MnBe2 (P63/mmc) was studied in r2SCAN, where its manganese 3d occupation number per atom equals 5.6 and its E_F-referenced center of mass of the occupied Mn 3d partial DOS equals -2.83 eV.
Within r2SCAN, ZnCoMg (P4₁22, tetragonal) is found to have a volumetric mass density of 5.66 g/cm3, a formation energy with respect to competing phases of 1 meV per atom, a cohesive energy (E_coh) of 2.72 eV atom⁻¹ and a N(E_F) of 0.37 per eV per atom.
Within r²SCAN+rVV10, C₂₀H₃₄N₄O₈Pd (P1̄, triclinic) is found to have a ΔE_f of -0.2 eV atom⁻¹.
Ni₄Sc₃Ge₂Si₂ (Immm, orthorhombic) was studied in r2SCAN, where its small-sphere absorption in water over the 400–700 nm range equals 13 μm²/μm³ and its small-sphere absorption in water over the 700–1350 nm range equals 4.6 μm²/μm³.
(SiO₂)₀.₈₃₆(Al₂O₃)₀.₀₅₈(ZnO)₀.₁₀₆ glass was studied in r²SCAN+rVV10 (remark: a learned potential made the glass; the cells have voids), where its specific mass equals 2.48 g/cm3.
Within r2SCAN, PbCuDy (P6₃/mmc, hexagonal) is found to have a reflectance dip wavelength of 460 nm and a dip reflectivity R_dip of 39 %.
Holes in AgBSe₂ (C2/c, monoclinic) was studied in r²SCAN + spin-orbit coupling, where its Seebeck coefficient at 900 K and a carrier concentration of 1e+18 cm⁻³ equals 671 uV/K, its Seebeck coefficient at 900 K and a carrier concentration of 1e+19 cm⁻³ equals 474 uV/K, its Seebeck coefficient at 900 K and a carrier concentration of 1e+20 cm⁻³ equals 279 uV/K and its Seebeck coefficient at 900 K and a carrier concentration of 1e+21 cm⁻³ equals 100 uV/K.
YScLi₂Se₄ (P2/m, monoclinic) was studied in r2SCAN (remark: without LO-TO splitting), where its highest Γ-point phonon frequency equals 301 cm-1.